Calculated properties

Formula & Space group & Method & Result \\
\hline
Cs₂Ag₂HfSe₃S & P1 & PET-OMAD-S (machine-learned potential) & volume of the unit cell (9 atoms) 267.8 Å³; volume per atom 29.76 Å³ \\
HgCd₃SSe₃ & Cm & DFT-LDA & volume of the unit cell 428.4 Å³; number of formula units Z 2 \\
Al₂Ga₃N₃As₂ & R3m & rev-vdW-DF2 & volume of the unit cell (hexagonal axes, 30 atoms) 474.6 Å³ \\
Ru₃ZnGe₂ & P4/mmm & r2SCAN+SOC & volume of the unit cell 81.13 Å³; number of atoms in the cell 6; volume per atom 13.52 Å³ \\
Sr₂ZrGeO₆ & Fm-3m & GGA-PBEsol & volume of the unit cell (40 atoms) 494.4 Å³ \\
CdAlGe3Si3AsSe & R3m & r2SCAN meta-GGA & volume of the unit cell (hexagonal axes, Z = 3) 685.2 Å³ \\
Cu14Hg6In14BPS34 & P1 & r2SCANh & volume of the unit cell 1511 Å³; number of formula units Z 1 \\
KCaNb2O6 & Cmmm & r2SCAN meta-GGA & volume of the unit cell (Z = 2) 253.4 Å³ \\
ZnAs2 & I4122 & GGA-PBEsol & volume of the unit cell 249.6 Å³; number of atoms in the cell 12 \\
La₆Ga₂NO & Fm-3m & DFT-LDA & volume of the unit cell (Z = 4) 957.1 Å³ \\
KInB₂N₂ & P31m & r2SCAN meta-GGA & volume of the unit cell 757.8 Å³; number of formula units Z 6; volume per atom 21.05 Å³ \\
FePd₂Cu & I4/mmm & r2SCAN meta-GGA & volume of the unit cell 108.2 Å³; number of atoms in the cell 8 \\
Ga₃Sb₂As & I-4m2 & GGA-PBEsol & volume of the unit cell 319.0 Å³; number of atoms in the cell 12 \\
MgZn₂CdTe₂Se₂ & Pm & HSE06 hybrid DFT & volume of the unit cell 227.4 Å³; number of formula units Z 1; volume per atom 28.42 Å³ \\
Cd₄Zn₂S₃Se₃ & P3m1 & GGA-PBE & volume of the unit cell (Z = 1) 310.3 Å³; volume per atom 25.86 Å³ \\
Pd₃In₂P & Cmcm & r2SCAN meta-GGA & volume of the unit cell 430.1 Å³; number of formula units Z 4; volume per atom 17.92 Å³ \\
RhTe₃ & C2/m & r2SCAN+D4 & volume of the unit cell 441.6 Å³; number of formula units Z 4; volume per atom 27.60 Å³ \\
KFe₂(HSeO₃)(SeO₃)₃ & P2 & r2SCAN+U & volume of the unit cell 561.6 Å³; number of atoms in the cell 40 \\
In₄AsPSb₂ & Cm & r2SCAN0 & volume of the unit cell 484.0 Å³; number of formula units Z 2 \\
LiCaAgAl & F-43m & GGA-PBEsol & volume of the unit cell (Z = 4) 308.5 Å³ \\
CdZnS₂ & P-4m2 & GGA-PBE & volume of the unit cell 91.47 Å³; number of formula units Z 1 \\
Cu₃TaSeS₂Te & Cm & TM & volume of the unit cell 344.5 Å³; number of formula units Z 2 \\
SrSnZnSb2 & Cmc21 & HSE03 & volume of the unit cell (Z = 4) 596.2 Å³; volume per atom 29.81 Å³ \\
Hf₄AuZnC₂ & P-6m2 & GGA-PBEsol & volume of the unit cell 127.7 Å³; number of atoms in the cell 8 \\